Task: estimate the SCAN+rVV10 result for ordered Cs<sub>0.5</sub>Rb<sub>0.5</sub>KLu<sub>2</sub>P<sub>2</sub>O (Amm2, orthorhombic) (remark: doubtful: it includes the strain energy of another functional's geometry).
Answer: enthalpy of mixing ΔH<sub>mix</sub> from the I4mm end members RbKLu<sub>2</sub>P<sub>2</sub>O and CsKLu<sub>2</sub>P<sub>2</sub>O 1.518 meV atom⁻¹